First-principles data

DFT-r2SCAN gives V12IrPt3 [Pmmm] a plasma frequency ω_p of 2.58 eV, a root mean square (RMS) electron velocity on the Fermi surface of 1.80 ×10⁵ m/s, a ρλ of 15.0 ×10⁻¹⁶ Ω m², a minimum plasma energy ħω_p of 2.32 eV, a largest principal plasma frequency of 2.78 eV and a ρλ product along the best axis of 13.2 ×10⁻¹⁶ Ω m².
r²SCAN+rVV10 predicts that Li2MgI2Br2 [Cmmm] has a m_e* of 0.45 m_e.
r²SCAN with hybrid band edges gives the a-Hf0.8La0.2O1.9–GaN interface (remark: a learned potential made the glass) a ΔE_v (barrier for holes) of 1.144 eV.
DFT-r2SCAN predicts that AcRhO3 [Pm-3m] has a net magnetic moment μ of 0.00 μB per atom.